Calculated properties

crystal & space group & system & method & calculated band gap E$_{g}$ [eV] \\
\hline
Ge$_{5}$SnS$_{5}$Se & No. 156 & at 6 GPa & HSE & 0.00 \\